First-principles data

When alpha-silicon nitride (P31c, No. 159) is calculated with r²SCAN, the theoretical non-polar reference's band gap is 5.01 eV.